Cs4Cu3F10 [C2, monoclinic] / DFT (r2SCAN) / unit-cell volume (34 atoms): 623.2 Å³ / volume per atom: 18.33 Å³
Mn2VGe [Fm-3m, cubic] / DFT (r2SCAN) / unit cell volume (Z = 4): 222.2 Å³
SiH [P-3m1] / PET-MAD-S 1.6+D3(BJ) (machine-learned potential) / volume of the unit cell (4 atoms): 66.28 Å³ / volume per atom: 16.57 Å³
NiB [Cmcm, orthorhombic] / hybrid DFT (HSE06) / cell volume V (8 atoms): 62.65 Å³
alpha-FeF3 / r2SCAN+rVV10 / unit cell volume (hexagonal axes): 289.2 Å³ / number of atoms in the cell: 24
Hf3SnO8 [I-42m, tetragonal] / mBEEF / unit cell volume (Z = 2): 267.4 Å³ / volume per atom: 11.14 Å³
Hf2ZrOs3Ir3Al3 [P3m1, trigonal] / DFT (r2SCAN) / unit cell volume (12 atoms): 185.6 Å³ / volume per atom: 15.47 Å³
B1 BaTe / DFT-LDA / cell volume (Z = 4): 324.4 Å³